{"compound": "monoclinic Ca6SeTe3S2", "space_group": "#5", "method": "GGA-PBEsol", "polycrystalline longitudinal elastic wave velocity v_l [km s⁻¹]": 4.758, "aggregate shear-wave velocity V_S [km s⁻¹]": 2.808, "Debye temperature Θ_D from the average sound velocity [K]": 308.0}
{"compound": "Sr2Mn4PbGe3", "space_group": "Amm2", "method": "GGA-PBEsol", "polycrystalline longitudinal elastic wave velocity v_l [km s⁻¹]": 4.272, "aggregate shear-wave velocity V_S [km s⁻¹]": 2.454, "Debye temperature Θ_D from the average sound velocity [K]": 302.8}
{"compound": "ScPdAs", "space_group": "F-43m", "method": "PET-OMat-S (machine-learned potential)", "polycrystalline longitudinal elastic wave velocity v_l [km s⁻¹]": 4.822, "aggregate shear-wave velocity V_S [km s⁻¹]": 2.478, "Debye temperature Θ_D from the average sound velocity [K]": 308.1}
{"compound": "monoclinic GaAlInN3", "space_group": "#9", "method": "MACE-MPA-0+D3(BJ) (machine-learned potential)", "polycrystalline longitudinal elastic wave velocity v_l [km s⁻¹]": 7.079, "aggregate shear-wave velocity V_S [km s⁻¹]": 3.902, "Debye temperature Θ_D from the average sound velocity [K]": 561.5}
{"compound": "orthorhombic FeNi7B4", "space_group": "#35", "method": "r²SCAN", "polycrystalline longitudinal elastic wave velocity v_l [km s⁻¹]": 7.134, "aggregate shear-wave velocity V_S [km s⁻¹]": 3.712, "Debye temperature Θ_D from the average sound velocity [K]": 603.1}
{"compound": "monoclinic SnSi3Ge2N8", "space_group": "#6", "method": "PET-OMAD-S+D3(BJ) (machine-learned potential)", "polycrystalline longitudinal elastic wave velocity v_l [km s⁻¹]": 7.253, "aggregate shear-wave velocity V_S [km s⁻¹]": 3.946, "Debye temperature Θ_D from the average sound velocity [K]": 576.7}
{"compound": "orthorhombic Sr4SeTe2S", "space_group": "#65", "method": "LDA+SOC", "polycrystalline longitudinal elastic wave velocity v_l [km s⁻¹]": 4.136, "aggregate shear-wave velocity V_S [km s⁻¹]": 2.407, "Debye temperature Θ_D from the average sound velocity [K]": 252.6}
{"compound": "tetragonal Fe2InSi", "space_group": "#123", "method": "GGA-PBEsol", "polycrystalline longitudinal elastic wave velocity v_l [km s⁻¹]": 5.601, "aggregate shear-wave velocity V_S [km s⁻¹]": 3.128, "Debye temperature Θ_D from the average sound velocity [K]": 445.2}
{"compound": "triclinic Ba4Ca4GaSn3", "space_group": "#1", "method": "GGA-PBEsol", "polycrystalline longitudinal elastic wave velocity v_l [km s⁻¹]": 2.888, "aggregate shear-wave velocity V_S [km s⁻¹]": 1.587, "Debye temperature Θ_D from the average sound velocity [K]": 158.8}
{"compound": "monoclinic Cs2KTl3I6", "space_group": "#8", "method": "GGA-PBEsol", "polycrystalline longitudinal elastic wave velocity v_l [km s⁻¹]": 1.998, "aggregate shear-wave velocity V_S [km s⁻¹]": 1.003, "Debye temperature Θ_D from the average sound velocity [K]": 93.62}
{"compound": "cubic Ba2ZrPdO6", "space_group": "#225", "method": "PET-OMAD-S (machine-learned potential)", "polycrystalline longitudinal elastic wave velocity v_l [km s⁻¹]": 6.346, "aggregate shear-wave velocity V_S [km s⁻¹]": 3.614, "Debye temperature Θ_D from the average sound velocity [K]": 502.2}
{"compound": "tetragonal Ti8Ni2CuAg", "space_group": "#139", "method": "HSE", "polycrystalline longitudinal elastic wave velocity v_l [km s⁻¹]": 5.890, "aggregate shear-wave velocity V_S [km s⁻¹]": 2.993, "Debye temperature Θ_D from the average sound velocity [K]": 401.8}
{"compound": "MgCaScIn", "space_group": "F-43m", "method": "PET-OMAD-S (machine-learned potential)", "polycrystalline longitudinal elastic wave velocity v_l [km s⁻¹]": 4.556, "aggregate shear-wave velocity V_S [km s⁻¹]": 2.577, "Debye temperature Θ_D from the average sound velocity [K]": 293.6}
{"compound": "half-Heusler TaRhSn", "method": "PET-OMAD-S (machine-learned potential)", "polycrystalline longitudinal elastic wave velocity v_l [km s⁻¹]": 4.820, "aggregate shear-wave velocity V_S [km s⁻¹]": 2.515, "Debye temperature Θ_D from the average sound velocity [K]": 313.6}
{"compound": "W3P2N", "space_group": "R32", "method": "GGA-PBEsol", "polycrystalline longitudinal elastic wave velocity v_l [km s⁻¹]": 5.551, "aggregate shear-wave velocity V_S [km s⁻¹]": 2.689, "Debye temperature Θ_D from the average sound velocity [K]": 383.0}
{"compound": "monoclinic Ag4Cd2Si2Se7S", "space_group": "#6", "method": "GGA-PBEsol", "polycrystalline longitudinal elastic wave velocity v_l [km s⁻¹]": 3.736, "aggregate shear-wave velocity V_S [km s⁻¹]": 1.675, "Debye temperature Θ_D from the average sound velocity [K]": 193.8}
{"compound": "tetragonal Al4GaAs5", "space_group": "#82", "method": "r²SCAN", "polycrystalline longitudinal elastic wave velocity v_l [km s⁻¹]": 5.829, "aggregate shear-wave velocity V_S [km s⁻¹]": 3.368, "Debye temperature Θ_D from the average sound velocity [K]": 392.2}
{"compound": "cubic IrCo7", "space_group": "#225", "method": "PET-OMat-S (machine-learned potential)", "polycrystalline longitudinal elastic wave velocity v_l [km s⁻¹]": 5.207, "aggregate shear-wave velocity V_S [km s⁻¹]": 2.957, "Debye temperature Θ_D from the average sound velocity [K]": 434.0}
{"compound": "MnGa2", "space_group": "P4/mmm", "method": "GGA-PBEsol", "polycrystalline longitudinal elastic wave velocity v_l [km s⁻¹]": 5.471, "aggregate shear-wave velocity V_S [km s⁻¹]": 3.218, "Debye temperature Θ_D from the average sound velocity [K]": 427.4}
{"compound": "monoclinic Sc2CuAl3", "space_group": "#8", "method": "GGA-PBEsol", "polycrystalline longitudinal elastic wave velocity v_l [km s⁻¹]": 6.810, "aggregate shear-wave velocity V_S [km s⁻¹]": 4.088, "Debye temperature Θ_D from the average sound velocity [K]": 520.9}
{"compound": "cubic Pd7Cu", "space_group": "#225", "method": "GFN1-xTB (tight binding)", "polycrystalline longitudinal elastic wave velocity v_l [km s⁻¹]": 3.864, "aggregate shear-wave velocity V_S [km s⁻¹]": 1.244, "Debye temperature Θ_D from the average sound velocity [K]": 169.3}